{"compound": "2H-TaTe2", "space_group": "P63/mmc", "method": "rVV10", "unit-cell volume [Å³]": 170.0, "number of formula units Z": 2}
{"compound": "In4Al2As5Sb", "space_group": "No. 8", "method": "DFT-PBEsol", "unit-cell volume (Z = 2) [Å³]": 656.1}